Computed values

Cu2Al3 in P-3m1 / r²SCAN / N(E) within ~0.2 eV of EF: 0.207 states/eV per atom
CoCdC2O6 in R-3 / PBEsol+U / net magnetic moment μ: 0.30 μB/atom
Cu6Ca2As5 in I4/mmm / r²SCAN / spectral bandwidth of optical hyperbolicity: 0.00 eV / CIE 1976 a,b chroma: 5 / CIELAB lightness: 74 / CIELAB red–green component: -1 / yellowness (b*): 5 / smallest principal value of ħω_p: 3.04 eV
ThSiS in I4/mmm / r²SCAN / total solar absorptance of a smooth, flat surface: 53 % / T_vis (daylight, 200 nm thick film): 0.0 % / ratio of the second-largest to the largest principal plasma energy: 1
ferroelectric LiTaO3 in R3c / r2SCAN with spin-orbit coupling / r²SCAN band gap including spin–orbit coupling: 4.23 eV [experimental value: band gap = 4.8 eV]
CaLiN in Pnma / r²SCAN / electronic contribution to the dielectric constant from r2SCAN: 5.27
BeScF5 in I-4 / HSE / calculated smallest valence-to-conduction band separation at the same k-point: 9.23 eV
GaSrLiN2 in P21/c / an optimally tuned hybrid (PBE-based) / tuned amount of Fock exchange in the short range: 17.9 % / quadratic spread of the Wannier function used to tune the functional: 1.95 Å²